First-principles data

crystal  symmetry  case  method  surface EA [eV]
MgGaAs  C2  (100) surface, 14.8 Å film  DFT-PBEsol  4.4
MgCaSrSbP(010) slab  Cmc2₁, no. 36  outermost layer Sr, subsurface P, from the bulk band edges  DFT-HSE06  1.2
Sr3SbP  Pnma  (010) surface, ending in half a plane of SrSb over Sr, from the bulk band edges  r2SCAN+rVV10  2.4
SnCd₂O₄(010) slab  Pbam, no. 55  film thickness 9.9 Å  DFT-r2SCAN  4.9
Na₂IrO₆H₆(111) slab  P-1, no. 2  outermost layer 3 H, subsurface 3 O, from the bulk band edges  DFT-HSE06  2.2
Sr5Nb4O15  P-3c1  (01-11) surface, ending in SrO2 (out of SrO3) over O (out of SrO3) and O, from the bulk band edges  DFT-r2SCAN  2.1
Bi₂OSe₂(102) slab  P4/nmm, no. 129  outermost layer Se, subsurface Se and O, from the bulk band edges  DFT-HSE06  4.9
In₂Te₃(0001) slab  R-3c, no. 167  film thickness 6.7 Å  DFT-HSE06  4.8